Simulation summary

Q: What does r²SCAN+rVV10 give for the (210) surface of KBaAsO$_{4}$ (space group Pnma)?
A: The surface energy is 0.65 J/m2.

Task: estimate the HSE06 with spin-orbit coupling where it matters, at 300 K result for Y$_{2}$ZnAlSiAsO$_{2}$ (space group R3m).
Answer: density-of-states mass of the electrons in HSE06 1.05 mₑ

Task: estimate the r²SCAN result for CoNi$_{2}$Pd (space group R3m).
Answer: permittivity at 633 nm (ε1) -18 and permittivity at 633 nm (ε2) 25

Task: estimate the r²SCAN+U result for Fe$_{2}$V$_{3}$O$_{8}$ (space group Cmc2$_{1}$).
Answer: density 4.74 g/cm³

Q: What does r²SCAN give for the (11-20) surface of Mg$_{2}$Cd$_{3}$S$_{3}$Te$_{2}$ (space group R3m) (slab thickness = 4.3 Å)?
A: The surface energy is 0.30 J/m2.

Q: What does r²SCAN+U shifted to the HSE06 gap give for Fe$_{4}$OF$_{7}$ (space group Cm)?
A: The refractive index at long wavelengths is 1.69, the electronic permittivity is 2.86, the refractive index at 589 nm is 1.80, the birefringence at long wavelengths is 0.179, the birefringence at 589 nm is 0.245 and the onset of direct absorption at 1 per μm is 2.15 eV.

Task: estimate the r²SCAN+rVV10 result for MgCdTe2 (space group R3m).
Answer: mean phonon frequency (Mg) 227 cm-1, mean phonon frequency (Cd) 95 cm-1 and mean phonon frequency (Te) 100 cm-1

Task: estimate the r²SCAN result for the (001) surface of Ba$_{2}$SrTeO$_{6}$ (space group C2/m) (a half layer of Sr termination above O, from the bulk band edges).
Answer: surface ionization energy 3.24 eV

Q: What does revPBE0 give for Rb$_{2}$K$_{2}$AuBr$_{2}$Cl (space group P2/m)?
A: The computed band gap is 4.57 eV.

Task: estimate the r²SCAN result for V$_{4}$MoSb$_{4}$ (space group I4/m).
Answer: energy of formation -0.18 eV/atom

Q: What does PBE0 give for the Sr-vacancy pair (Sr$_\text{Hf}$–V$_\text{O}$) in ordered Hf$_{0.5}$Zr$_{0.5}$O$_{2}$ (space group Pc) (ordered mixed crystal) (remark: the host may rearrange around Sr_Hf–v_O(+2))?
A: The transition level above valence band (+2/0) is 1.22 eV.

Q: What does r²SCAN+rVV10 give for CsAuPSeS2 (space group C2/m)?
A: The energy above hull is 2 meV/atom, the cohesive energy is 3.51 eV/atom, the density is 5.01 g/cm³ and the formation energy with spin-orbit coupling is -0.674 eV/atom.